crystal  symmetry  system  theory  remark  result
Zn₂CaRb₃F₉  #164  -  HSE06 hybrid DFT  -  calculated band gap 7.35 eV
36.4Nb₂O₅–39.4HfO₂–15.2Y₂O₃–9.1ZrO₂ glass (mol%)  -  -  r2SCAN+rVV10  a learned potential made the glass  harmonic cV at 100 K 0.167 J g⁻¹ K⁻¹; harmonic cV at 150 K 0.250 J g⁻¹ K⁻¹; harmonic cV at 200 K 0.314 J g⁻¹ K⁻¹; harmonic cV at 250 K 0.362 J g⁻¹ K⁻¹; harmonic cV at 300 K 0.397 J g⁻¹ K⁻¹; harmonic cV at 400 K 0.443 J g⁻¹ K⁻¹
Ni₂Pt  -  (010)-cut slab, roughly 11 angstroms thick  DFT (PBEsol)  -  electron work function 5.41 eV
Y₄SeO₂  #166  -  DFT (PBEsol)  -  single-crystal elastic constant C33 165.7 GPa; single-crystal elastic constant C44 45.35 GPa; ν_VRH 0.274; vL (polycrystal) 5.315 km/s; polycrystalline transverse sound velocity 2.965 km/s; θD from the mean sound velocity 368.9 K